Calculated properties

| Formula | Symmetry | System | Functional | Remark | Result |
|---|---|---|---|---|---|
| wolframite-type MgO₄W | P2/c, monoclinic | O vacancy (V_O), site 4g at 0.28 0.39 0.06 | r2SCAN with HSE06 band edges | further charges may be stable | E_ZPL (hole capture, initial charge +1) 3.12 eV; lattice relaxation energy for hole capture by the +1 charge state 1.20 eV; mean energy of the phonons coupled to hole capture by a centre of charge +1 57 meV; lower limit on the Huang–Rhys factor for hole capture by a center of charge +1 21.0; ΔE_b (classical, nonradiative hole capture, q = +1) 0.77 eV; luminescence band maximum for radiative capture of a hole by the defect with charge +1 1.92 eV |
| Ba₃O₁₈P₄V₂ | P1̄, triclinic | La-for-Ba substitution (La_Ba), site 2i at 0.42 0.79 0.41 | r2SCAN with HSE06 band edges | further charges may be stable | E_ZPL (hole capture, initial charge 0) 2.16 eV; lattice relaxation energy for hole capture by the 0 charge state 0.76 eV; mean energy of the phonons coupled to hole capture by a centre of charge 0 95 meV; lower limit on the Huang–Rhys factor for hole capture by a center of charge 0 8.0; ΔE_b (classical, nonradiative hole capture, q = 0) 0.64 eV; luminescence band maximum for radiative capture of a hole by the defect with charge 0 1.40 eV |
| S₃Sb₂ | C2/m, monoclinic | Mn-for-Sb substitution (Mn_Sb), site 4i at 0.25 0 0.68 | r2SCAN+rVV10 with HSE06 band edges | - | ZPL (e⁻ capture at q = 0) 1.20 eV; d_FC (electron capture, initial charge state 0) 0.51 eV; average phonon energy for electron capture in charge state 0 30 meV; lower-bound Huang-Rhys factor for capture of an electron by the defect with charge 0 17.1; classical barrier for electron capture by multiphonon emission at a center of charge 0 0.23 eV; PL peak position for radiative electron capture by the 0 charge state 0.68 eV |
| CuNbO₃ | C2/m, monoclinic | O self-interstitial (Oᵢ) | r2SCAN with HSE06 band edges | - | ZPL (e⁻ capture at q = -1) 1.20 eV; d_FC (electron capture, initial charge state -1) 0.49 eV; average phonon energy for electron capture in charge state -1 55 meV; lower-bound Huang-Rhys factor for capture of an electron by the defect with charge -1 8.9; PL peak position for radiative electron capture by the -1 charge state 0.71 eV |
| o'-O₅P₂ | - | O vacancy (V_O), site 8d at 0.13 0.0 0.29 | r2SCAN+rVV10 with HSE06 band edges | - | E_ZPL (hole capture, initial charge -1) 5.12 eV; lattice relaxation energy for hole capture by the -1 charge state 1.88 eV; mean energy of the phonons coupled to hole capture by a centre of charge -1 70 meV; lower limit on the Huang–Rhys factor for hole capture by a center of charge -1 26.7; ΔE_b (classical, nonradiative hole capture, q = -1) 1.40 eV; luminescence band maximum for radiative capture of a hole by the defect with charge -1 3.24 eV |
| orthorhombic BaF₂ | Pnma, orthorhombic | F self-interstitial (Fᵢ) | r2SCAN with HSE06 band edges | - | ZPL (e⁻ capture at q = 0) 6.87 eV; d_FC (electron capture, initial charge state 0) 2.71 eV; average phonon energy for electron capture in charge state 0 45 meV; classical barrier for electron capture by multiphonon emission at a center of charge 0 1.60 eV; PL peak position for radiative electron capture by the 0 charge state 4.16 eV; emission linewidth at 300 K for electron capture by the 0 charge state 0.98 eV |
| Ba₂BiLaO₆ | C2/m, monoclinic | Mn-for-Bi substitution (Mn_Bi) | r2SCAN with HSE06 band edges | further charges may be stable | ZPL (e⁻ capture at q = 0) 2.26 eV; d_FC (electron capture, initial charge state 0) 0.62 eV; average phonon energy for electron capture in charge state 0 57 meV; lower-bound Huang-Rhys factor for capture of an electron by the defect with charge 0 10.9; PL peak position for radiative electron capture by the 0 charge state 1.64 eV |
| MgTa2O6 | P42/mnm | O vacancy, site 8j at 0.3 0.3 0.32 | r2SCAN with HSE06 band edges | further charges may be stable | E_ZPL (hole capture, initial charge +1) 3.60 eV; lattice relaxation energy for hole capture by the +1 charge state 1.05 eV; mean energy of the phonons coupled to hole capture by a centre of charge +1 69 meV; lower limit on the Huang–Rhys factor for hole capture by a center of charge +1 15.1; ΔE_b (classical, nonradiative hole capture, q = +1) 1.55 eV; luminescence band maximum for radiative capture of a hole by the defect with charge +1 2.55 eV |
| MgPdPt2O6 | Cmmm | O vacancy, site 8p at 0.21 0.37 0 | r2SCAN with HSE06 band edges | further charges may be stable | E_ZPL (hole capture, initial charge -1) 1.35 eV; lattice relaxation energy for hole capture by the -1 charge state 0.20 eV; mean energy of the phonons coupled to hole capture by a centre of charge -1 43 meV; lower limit on the Huang–Rhys factor for hole capture by a center of charge -1 4.7; ΔE_b (classical, nonradiative hole capture, q = -1) 1.64 eV; luminescence band maximum for radiative capture of a hole by the defect with charge -1 1.15 eV |
| enstatite (MgO₃Si) | - | Al-for-Si substitution (Al_Si), site 8c at 0.2 0.03 0.84 | r2SCAN with HSE06 band edges | - | ZPL (e⁻ capture at q = 0) 5.20 eV; average phonon energy for electron capture in charge state 0 81 meV; PL peak position for radiative electron capture by the 0 charge state 4.06 eV |
| fergusonite O₄TaTb | - | Ti-for-Ta substitution (Ti_Ta) | r2SCAN with HSE06 band edges | further charges may be stable | ZPL (e⁻ capture at q = 0) 4.59 eV; d_FC (electron capture, initial charge state 0) 1.19 eV; average phonon energy for electron capture in charge state 0 52 meV; lower-bound Huang-Rhys factor for capture of an electron by the defect with charge 0 22.8; classical barrier for electron capture by multiphonon emission at a center of charge 0 2.42 eV; PL peak position for radiative electron capture by the 0 charge state 3.40 eV |
| AsBiIr₂Ti₂ | Pm, monoclinic | Bi vacancy (V_Bi), site 1a at 0.49 0 0.01 | r2SCAN with HSE06 band edges | - | ZPL (e⁻ capture at q = 0) 0.64 eV; d_FC (electron capture, initial charge state 0) 0.11 eV; average phonon energy for electron capture in charge state 0 23 meV; lower-bound Huang-Rhys factor for capture of an electron by the defect with charge 0 4.8; classical barrier for electron capture by multiphonon emission at a center of charge 0 0.62 eV; PL peak position for radiative electron capture by the 0 charge state 0.52 eV |
| BeCd₃S₄ | I4̄2m, tetragonal | S self-interstitial (Sᵢ) | r2SCAN with HSE06 band edges | - | ZPL (e⁻ capture at q = +1) 2.06 eV; d_FC (electron capture, initial charge state +1) 0.41 eV; average phonon energy for electron capture in charge state +1 44 meV; lower-bound Huang-Rhys factor for capture of an electron by the defect with charge +1 9.2; classical barrier for electron capture by multiphonon emission at a center of charge +1 1.67 eV; PL peak position for radiative electron capture by the +1 charge state 1.65 eV |
| F₆MgSrZn | P3̄1c, trigonal | F vacancy (V_F) | r2SCAN with HSE06 band edges | further charges may be stable | E_ZPL (hole capture, initial charge -1) 5.81 eV; lattice relaxation energy for hole capture by the -1 charge state 2.40 eV; mean energy of the phonons coupled to hole capture by a centre of charge -1 33 meV; lower limit on the Huang–Rhys factor for hole capture by a center of charge -1 71.8; ΔE_b (classical, nonradiative hole capture, q = -1) 1.22 eV; luminescence band maximum for radiative capture of a hole by the defect with charge -1 3.41 eV |
| molybdenite (MoS₂) | P6₃/mmc, hexagonal | Au-for-Mo substitution (Au_Mo) | HSE06 hybrid DFT | - | ZPL (e⁻ capture at q = 0) 0.74 eV; d_FC (electron capture, initial charge state 0) 0.08 eV; average phonon energy for electron capture in charge state 0 29 meV; lower-bound Huang-Rhys factor for capture of an electron by the defect with charge 0 2.8; classical barrier for electron capture by multiphonon emission at a center of charge 0 1.34 eV; PL peak position for radiative electron capture by the 0 charge state 0.66 eV |
| CaFNSr | R3m, rhombohedral | N-on-F antisite (N_F) | r2SCAN with HSE06 band edges | further charges may be stable | ZPL (e⁻ capture at q = -1) 1.55 eV; d_FC (electron capture, initial charge state -1) 0.58 eV; average phonon energy for electron capture in charge state -1 45 meV; lower-bound Huang-Rhys factor for capture of an electron by the defect with charge -1 12.9; classical barrier for electron capture by multiphonon emission at a center of charge -1 0.40 eV; PL peak position for radiative electron capture by the -1 charge state 0.96 eV |